r²SCAN run on AgNi2S3 [P-3m1] finished: density of states at the Fermi energy = 0.047 per eV per atom
r²SCAN run on SiGe [R-3m] finished: a-axis length = 3.927 angstrom, lattice constant c = 38.48 angstrom, density ρ = 3.906 g/cm^3, mean nearest-neighbor separation = 2.394 angstrom, shortest bond length from Ge to its first coordination sphere = 2.403 angstrom, maximum first-shell Ge–neighbour separation r_max = 2.446 angstrom